First-principles data

In2NbMoS4 [P-6m2]; rev-vdW-DF2; formation energy -0.83 eV/atom
Li2C6I [R3m, no. 160]; r²SCANh; formation energy -0.32 eV/atom
Zn2MgSe3 [I-4m2, no. 119]; DFT-PBEsol; formation energy -0.84 eV/atom
Mn3CuRbS4 [Cmme, no. 67]; DFT-r2SCAN; formation energy -1.03 eV/atom
Ba6N2Po3 [R-3c, no. 167]; r²SCAN+rVV10; formation energy -1.39 eV/atom
SnRh4Ta3 [P4/mmm, no. 123]; DFT-PBE; formation energy -0.45 eV/atom
Li2SiH4Cl2 [P3]; r²SCAN+rVV10; formation energy -0.90 eV/atom
LiAlS2 [R-3m]; DFT-r2SCAN; formation energy -1.41 eV/atom
L21 Co2MnTi; DFT-r2SCAN; formation energy -0.38 eV/atom
Be2Au2Y [I4/mmm, no. 139]; DFT-r2SCAN; formation energy -0.47 eV/atom
CrCaNaO3 [Fddd, no. 70]; r²SCAN+U; formation energy -2.52 eV/atom
VFeLiF6 [P42nm, no. 102]; PBE+U; formation energy -3.03 eV/atom
LuLiO2 [P2/m, no. 10]; DFT-HSE06; formation energy -2.94 eV/atom
Ta4NiGa [P4/mcc]; DFT-r2SCAN; formation energy -0.29 eV/atom
Be2Sc [Fd-3m, no. 227]; DFT-r2SCAN; formation energy -0.10 eV/atom
AlIn2N2Sb [I-4m2, no. 119]; PET-MAD-S 1.6 (machine-learned potential); formation energy -0.34 eV/atom
AlNaB2O5 [P21, no. 4]; DFT-r2SCAN; formation energy -2.71 eV/atom
AlGa5P5As [Pm, no. 6]; DFT-PBE (remark: doubtful: it includes the strain energy of another functional's geometry); formation energy -0.40 eV/atom
HfNAt [Pmmn, no. 59]; r²SCAN+D4; formation energy -1.54 eV/atom
PdVSi [P4/nmm, no. 129]; PW91 (remark: doubtful: it includes the strain energy of another functional's geometry); formation energy -0.11 eV/atom
ReW [Pm-3m, no. 221]; DFT-PBEsol; formation energy 0.10 eV/atom
HgAgCs2Cl6 [P42/mnm, no. 136]; r²SCAN+rVV10; formation energy -1.45 eV/atom
BiCaNa [Pnma, no. 62]; DFT-r2SCAN; formation energy -0.81 eV/atom
ordered Ti0.5Zr0.5Ni [Fm-3m, no. 225]; DFT-r2SCAN; formation energy -0.30 eV/atom